Simulation summary

Measurements on SnSe2 (CdI2 type, P-3m1) find a smallest direct gap of 1.62 eV (single crystal, 300 K, forbidden direct transitions, optical absorption edge). At the HSE level, SnSe2 in No. 122 shows a computed smallest direct gap of 2.323 eV.

According to r²SCAN, Ni3W3SiP2 in No. 189 has a net moment of 0.00 μB/atom.

Experimentally, unstrained SiC (4H, P63mc) has an electron mass of 0.36 m_e (conductivity). According to GFN1-xTB (tight binding), 4H-SiC in P63mc (+3% shear strain between [1-100] and [11-20]) has a mean electron mass of 0.54 m_e.

According to r²SCAN, Bi2W2O9 in Pbcn has a mean electron mass of 1.60 m_e.

According to r²SCAN+rVV10, TbCeRb2Se4 in No. 10 has an electron mass (along b) of 1.6 m_e, an electron mass (at 10° from [101]) of 1.7 m_e and an electron mass (at 3° from [10−1]) of 1.9 m_e.

At the r²SCAN and PBEsol+U level, CoGa2S4 in I-4 shows a highest polar longitudinal frequency of 385 cm-1.

According to r²SCAN+rVV10, W2SnSe5Te in Cm has a density of 7.830 g/cm³, a mean distance to the nearest neighbour of 2.582 Å, a lattice constant a of 17.33 Å, a lattice constant b of 3.468 Å, a lattice constant c of 7.519 Å and a β of the conventional cell of 108.8 °.

At the r²SCAN level, Cs2CdSe2O6 in No. 166 shows an electron Frohlich coupling of 3.39, an electron polaron binding of 121 meV, an electron polaron mass of 1.6 m_e and a mean longitudinal polar phonon of 35 meV.

According to r²SCAN, Cu3KSe2 in No. 12 has a shear modulus of 16.3 GPa, a Young's modulus of 43.4 GPa, a Poisson ratio of 0.33, a density of 5.46 g/cm³, a hydrostatic bulk modulus of 42.7 GPa and a universal anisotropy index of 3.1.

According to rVV10, PbCa2Br6 in No. 12 (+2.4% (001) biaxial strain) has a lowest optical phonon at the zone centre (negative if imaginary) of 13.05 cm⁻¹.

At the GGA-PBEsol level, MoTa2Ti in No. 225 shows a bulk modulus of 200 GPa.

At the r²SCAN+rVV10 level, Fm-3m YSe(100) on P-3m1 Ho2O2Se(01-11) shows a shortest distance across of 2.14 Å and an interface dipole of -0.16 eV.

At the r²SCAN level, chalcopyrite AlCuTe2 (remark: signs depend on the cell's orientation) shows a second-harmonic coefficient (d14) of 34.8 pm/V.

According to GAM, Mn3Nb2Ti in No. 123 (remark: doubtful) has a largest spin moment on one atom of 0.614 μB.

According to r²SCAN with HSE06 band edges, an O monovacancy in PtMgLa2O6 in No. 14 (at (0.34, 0.21, 0.04) on a 4e lattice site) (remark: further charges may be stable) has a unpaired electrons (charge +2) of 0.00, a unpaired electrons (charge +1) of 1 and a unpaired electrons (charge 0) of 0.00.

At the r²SCAN+U level, AlFeSr2O6 in No. 123 shows a field gradient Vzz (Sr) of -0.16 ×10²¹ V/m², a field gradient's asymmetry (Sr) of 0.00, a quadrupole coupling size (Sr) of 1.14 MHz, a highest NQR line (Sr) of 0.191 MHz, a field gradient Vzz (Fe) of -3.20 ×10²¹ V/m² and a field gradient's asymmetry (Fe) of 0.00.

According to r²SCAN, YGe2TaO8 in No. 119 has a hole mass (in the ab plane) of 2.7 m_e and a hole mass (along c) of 4.8 m_e.

According to PET-OMat-S (machine-learned potential), NiHfSr2O6 in No. 123 has a bulk modulus of 133 GPa.

At the r²SCAN+D4 level, ThGa6Te8 in No. 194 shows a barrier to sliding of 1.85 meV/Å² and a barrier to sliding, at the harder gap if there are two of 1.85 meV/Å².

According to HSE, V2TiZr3C6 in No. 156 has a volume of 11.0 Å³/atom.

According to GGA-PBEsol, InCs2H5 in No. 123 has a volume of 20.9 Å³/atom.

According to HSE, Cd3PbSe4 in No. 8 has a bulk modulus of 27 GPa.

At the r²SCAN+rVV10 level, La2(C4O4)(SO4)2·4H2O in No. 14 shows a shear modulus of 18.5 GPa, a Young's modulus of 49.3 GPa, a Poisson ratio of 0.33, a density of 3.22 g/cm³, a hydrostatic bulk modulus of 42.7 GPa and a universal anisotropy index of 1.7.

At the GGA-PBEsol level, YMg2La in Fm-3m shows a volume of 28.2 Å³/atom.

At the r²SCAN level, InIr2Mg in No. 225 shows a density of 13.81 g/cm³, a mean distance to the nearest neighbour of 2.734 Å, a lattice constant a of 6.314 Å and a mean distance from the Ir site to its 8 nearest neighbours of 2.734 Å.

According to r²SCAN shifted to the HSE06 gap, RbCsCO3 in No. 15 has an onset of direct absorption at 1 per μm of 6.86 eV, a computed onset above band gap of 1.33 eV, an onset of direct absorption at 10 per μm of 8.01 eV, a direct absorption at 589 nm of 0.00 per μm and an efficiency of an ideal solar cell 0.5 μm thick by direct absorption of 0.0 %.

According to r²SCAN, Ba2Ga3Si in P-6m2 has a states at the Fermi level per eV per atom of its element (Ba 5d) of 0.71, a states at the Fermi level per eV per atom of its element (Ga 4s) of 0.028, a states at the Fermi level per eV per atom of its element (Ga 4p) of 0.40 and a states at the Fermi level per eV per atom of its element (Si 3p) of 0.23.

According to r²SCAN+SOC, free carriers (electrons) in LiNH11B3 in No. 9 has a Seebeck coefficient at 600 K (doping 1e+18 per cm³) of -688 μV/K, a Seebeck coefficient at 600 K (doping 1e+19 per cm³) of -490 μV/K, a Seebeck coefficient at 600 K (doping 1e+20 per cm³) of -296 μV/K and a Seebeck coefficient at 600 K (doping 1e+21 per cm³) of -120 μV/K.

According to HSE, C14H18ClN3O4 in No. 2 has a computed band gap of 3.11 eV.

At the r²SCAN+rVV10 level, BaSrSiSe4 in P21/m shows a mean Bader charge (Ba) of 1.45 e, a mean Bader charge (Sr) of 1.56 e, a mean Bader charge (Si) of 2.24 e and a mean Bader charge (Se) of -1.32 e.

According to r²SCAN+D3(BJ), In2SrSe4 in No. 97 (in the unit cell of CaIn2Se4) has a lowest optical phonon at the zone centre (negative if imaginary) of 47.72 cm⁻¹, a mean electronic relative permittivity of 6.521, a long-wavelength refractive index (mean over directions) of 2.554 and a birefringence (extraordinary less ordinary index) of 0.371.

At the r²SCAN level, NiHo2As2 in No. 194 (remark: metallic, and in good metals electrons carry most of the heat) shows an electronic thermal conductivity by Wiedemann Franz at 300 K of 11 W/(m K), a bulk over shear modulus of 1.89, a longitudinal sound speed of 4.50 km/s, a transverse sound speed of 2.50 km/s, a mean sound speed of 2.79 km/s, a Debye temperature of 305 K and a minimum lattice thermal conductivity of 0.71 W/(m K).